{"compound": "monoclinic Ag2HgSnTeS3", "space_group": "Cm", "method": "r²SCAN+rVV10", "single-crystal elastic constant C46 [GPa]": -0.5}